Crystal; Symmetry; Theory; Remark; Result
Ac2SnBr8; C2/m; r2SCAN+rVV10; -; volume of the unit cell (Z = 2) 745.8 Å³
Co3IrSi4; R3; DFT-PBEsol; -; "volume of the unit cell (hexagonal axes) 271.1 Å³; number of atoms in the cell 24"
Ti3PtP2; Pmma, #51; r2SCAN+rVV10; -; cell volume V (Z = 12) 1130 Å³
BaGeReO6; P312, #149; DFT-r2SCAN; -; "unit cell volume (Z = 1) 130.5 Å³; volume per atom 14.50 Å³"
Pb2Sn2S3Te; Cm, #8; SevenNet-0 (machine-learned potential); -; "unit cell volume 451.7 Å³; number of formula units Z 2"
BaCaN12; Pm, #6; DFT-HSE06; -; "cell volume 209.0 Å³; number of formula units Z 1"
CaYZn4; F-43m, #216; DFT (LDA); -; volume of the unit cell (Z = 4) 425.3 Å³
TaNbO5; P1; DFT-PBEsol; -; "volume of the conventional unit cell 267.3 Å³; number of formula units Z 3; volume per atom 12.73 Å³"
W2AuPd3; Pmm2, #25; DFT-HSE06; -; "unit cell volume 90.57 Å³; number of formula units Z 1; volume per atom 15.10 Å³"
FeCoPt6Ni6; Cm, #8; DFT-r2SCAN; -; "unit cell volume 366.9 Å³; number of formula units Z 2"
Pd15CuBi4; P4/mmm, #123; DFT-r2SCAN; -; cell volume V (Z = 1) 332.6 Å³
Ca2(O2)Cl2; C2/m, #12; r2SCAN+rVV10; -; cell volume (12 atoms) 235.1 Å³
Pt7Au; Fm-3m; EAM (force field); -; unit-cell volume (32 atoms) 489.2 Å³
Ti2RhAl5; C2/m, #12; TM; -; "conventional cell volume 243.7 Å³; number of atoms in the cell 16"
Y6ScIn; P4/mmm; DFT-r2SCAN; -; unit cell volume (Z = 1) 241.3 Å³
CdAg2ZrS4; I-4, #82; DFT-r2SCAN; -; "unit cell volume 394.8 Å³; number of atoms in the cell 16"
Rb3NaLuTaO6; C2, #5; r2SCANh; -; "conventional cell volume 371.3 Å³; number of atoms in the cell 24"
Mn14FeAl; Amm2, #38; DFT-r2SCAN; doubtful; "unit cell volume 473.4 Å³; number of atoms in the cell 32"
zinc-blende GaN; F-43m; DFT-PBE; -; "volume of the conventional unit cell 94.08 Å³; number of atoms in the cell 8"
GaNbWS5; Pm, #6; r2SCAN+rVV10; -; volume of the conventional unit cell (16 atoms) 294.7 Å³
BaSWO6; P3, #143; optB88-vdW; -; "volume of the conventional unit cell 140.0 Å³; number of atoms in the cell 9"
Na3LiPu2Se6; C2/m, #12; r2SCAN+rVV10; -; "volume of the conventional unit cell 595.4 Å³; number of atoms in the cell 24"
Sr2SeS; P4/mmm; r2SCAN+rVV10; -; "unit cell volume 115.4 Å³; number of formula units Z 1; volume per atom 28.84 Å³"
Zn2Sc6O; Fm-3m, #225; PBEsol+U; -; conventional cell volume (Z = 4) 655.8 Å³
Ag2CdPbS2Se2; Fmm2, #42; AM05; -; volume of the unit cell (32 atoms) 850.9 Å³
BaTi10Ga26O5; I4/mmm, #139; DFT-r2SCAN; -; "volume of the unit cell 1257 Å³; number of formula units Z 2"
NaLaZr2O6; R3, #146; DFT-PBEsol; -; "volume of the conventional unit cell (hexagonal axes) 403.5 Å³; number of atoms in the cell 30"
YIr2B2; Fddd, #70; DFT-r2SCAN; -; "unit cell volume 582.8 Å³; number of formula units Z 8"
Fe3AuNi8; Pmmm, #47; EAM (force field); -; "conventional cell volume 138.8 Å³; number of formula units Z 1"
Cu7Be; Fm-3m; DFT-r2SCAN; -; unit cell volume (Z = 4) 354.9 Å³
Sn3SiO8; R-3; DFT-PBE; -; "conventional cell volume (hexagonal axes) 375.8 Å³; number of formula units Z 3"
CaPt2Al; P6_3/mmc, #194; DFT-PBEsol; -; "unit cell volume 149.4 Å³; number of atoms in the cell 8"